DFT results

r²SCAN run on TiZr2MgN (P4/mmm) finished: states at the Fermi level = 0.50 per eV per atom